Formula & Symmetry & Theory & Remark & Result \\
\hline
orthorhombic Sr$_3$SnTe$_4$ & Pmm2 & HSE06 & - & conventional cell volume (Z = 1) 293.0 Å³; volume per atom 36.63 Å³ \\
tetragonal MnFeCo$_2$ & P4mm & WC & doubtful & volume of the unit cell (Z = 1) 41.83 Å³ \\
Th3RhIr2Sn3 & P-62m & r2SCAN & - & unit cell volume 204.0 Å³; number of formula units Z 1; volume per atom 22.67 Å³ \\
tetragonal Nb$_2$Al & I4/mmm & r2SCAN & - & unit cell volume (6 atoms) 104.5 Å³; volume per atom 17.42 Å³ \\
orthorhombic ordered AlP$_{0.5}$As$_{0.5}$ & Pmn2$_1$ & SCAN & - & unit-cell volume 172.6 Å³; number of atoms in the cell 8 \\
orthorhombic Ti$_4$Bi$_2$Sb$_5$As & Amm2 & PBEsol & - & cell volume V 504.7 Å³; number of formula units Z 2 \\
monoclinic Hf$_2$ZrGeO$_8$ & P2/m & r2SCAN & - & cell volume V 141.2 Å³; number of atoms in the cell 12; volume per atom 11.76 Å³ \\
cubic calcium chloride & Fm$\bar{3}$m & PBEsol & - & cell volume V 290.6 Å³; number of atoms in the cell 12 \\
Mg4BAsSe4 & P4/mmm & r2SCAN+rVV10 & - & volume of the conventional unit cell 1172 Å³; number of formula units Z 6 \\
triclinic TaO$_2$Br$_2$ & P$\bar{1}$ & r2SCAN+rVV10 & - & volume of the unit cell 200.7 Å³; number of atoms in the cell 10; volume per atom 20.07 Å³ \\
rhombohedral BaGa$_2$As$_2$O$_7$ & R$\bar{3}$ & r2SCAN+rVV10 & - & volume of the unit cell (hexagonal axes) 613.8 Å³; number of atoms in the cell 36 \\
tetragonal CaZrZn & I4/mmm & r2SCAN & - & unit cell volume (12 atoms) 299.6 Å³ \\
rhombohedral Sc$_5$Hf$_3$N$_8$ & R$\bar{3}$m & r2SCAN & - & unit-cell volume (hexagonal axes) 548.6 Å³; number of atoms in the cell 48 \\
tetragonal LiIn$_3$Bi & P4mm & r2SCAN+rVV10 & - & conventional cell volume (Z = 8) 992.0 Å³ \\
tetragonal VTaC$_2$ & P4/mmm & PBEsol & - & conventional cell volume 40.00 Å³; number of formula units Z 1 \\
paracostibite cobalt antimony sulfide & - & r2SCAN & - & conventional cell volume 404.2 Å³; number of formula units Z 8; volume per atom 16.84 Å³ \\
cubic Nb$_{12}$RhGe$_3$ & Fm$\bar{3}$ & r2SCAN & - & unit cell volume (64 atoms) 1089 Å³; volume per atom 17.01 Å³ \\
monoclinic Sr$_2$Au$_2$Sb & C2/m & r2SCAN+rVV10 & - & cell volume V (Z = 4) 574.8 Å³ \\
rutile vanadium dioxide & - & PBE+U & - & cell volume V 61.36 Å³; number of atoms in the cell 6 \\
U3Si & Pm-3m & r2SCAN & - & unit cell volume 76.29 Å³; number of formula units Z 1 \\
Mg7Be16N15 & P-1 & SCAN & - & volume of the unit cell (76 atoms) 572.3 Å³ \\
monoclinic Ni$_3$ZnAg$_2$Cu$_9$ & Cm & r2SCAN & - & conventional cell volume (Z = 2) 365.0 Å³ \\
tetragonal Y$_2$Si$_3$O$_3$N$_4$ & P$\bar{4}$2$_1$m & r2SCAN & - & cell volume V 282.5 Å³; number of atoms in the cell 24 \\
hexagonal Zr$_2$FeIn$_3$ & P6$_3$/mmc & MACE-MPA-0 (machine-learned potential) & not the ground state & unit cell volume 243.6 Å³; number of atoms in the cell 12 \\